DFT results

With r2SCAN meta-GGA, we obtain for NaCaVO4 (#63) (at T = 300 K) a frequency below which heat is carried (50%) of 73 cm-1 and a frequency below which heat is carried (90%) of 243 cm-1.
With DFT-LDA, we obtain for Al4CO4 (#36) an electron effective mass of 0.40 m_e.
With r2SCAN+D3(BJ), we obtain for the Nb2In5 (100) surface (#127) (d_slab = 5.0 Å) a surface energy of 1.4 J/m2.
Calculations on PtCuAu2 (#99) with r2SCAN meta-GGA yield an interband ε2 (0.5 eV) of 36, an interband ε2 (0.75 eV) of 34, an interband ε2 (1 eV) of 27, an interband ε2 (1.25 eV) of 28, an interband ε2 (1.5 eV) of 21 and an interband ε2 (2 eV) of 15.